Calculated properties

HSE06 hybrid DFT gives triclinic Ni2AgF6 (space group P-1) a computed band gap of 1.92 eV.

DD-RSH-CAM with spin-orbit coupling predicts that monoclinic Mg3Te2Se (space group Cc) has a computed band gap of 3.71 eV.

r²SCAN+rVV10 predicts that tetragonal Be4As2S (space group P-4m2) has a computed band gap of 1.01 eV.

TASK predicts that cubic MgTb2S4 (space group Fd-3m) (remark: 4f levels left out) has a computed band gap of 3.23 eV.

HSE06 hybrid DFT gives tetragonal Be3ZnTe4 (space group I-42m) a computed band gap of 2.75 eV.

r2SCAN meta-GGA gives Ho2ScSiSe2 (space group Immm) (remark: 4f levels left out) a computed band gap of 0.00 eV.

HSE03+SOC predicts that monoclinic In2Ni4Au3 (space group C2/m) ((001) plane strained biaxially by +2%) has a computed band gap of 0.00 eV.

HSE06 hybrid DFT predicts that monoclinic Zn2Ba3P4 (space group C2/m) has a computed band gap of 0.18 eV.

HSE06 hybrid DFT predicts that tetragonal MnSrSbF (space group P4/nmm) has a computed band gap of 1.46 eV.

HSE06 hybrid DFT predicts that trigonal SnBi2O6 (space group P312) has a computed band gap of 2.14 eV.

r2SCAN meta-GGA gives tetragonal Sn3Sr5F (space group I4/mcm) a computed band gap of 0.00 eV.

DFT-LDA gives rhombohedral SnCdK2I6 (space group R3) ((0001) plane strained biaxially by +2%) a computed band gap of 1.16 eV.

r2SCAN meta-GGA predicts that orthorhombic Zn6Mg6Sc (space group Immm) has a computed band gap of 0.00 eV.

DFT (PBEsol) gives SrAu2SnS4 (space group I222) (remark: doubtful: two programs disagree under PBEsol) a computed band gap of 0.74 eV.

DFT-LDA gives trigonal MoGeO2 (space group P3m1) a computed band gap of 0.00 eV.

HSE06 hybrid DFT gives monoclinic Fe2Bi5O12 (space group C2/m) a computed band gap of 0.17 eV.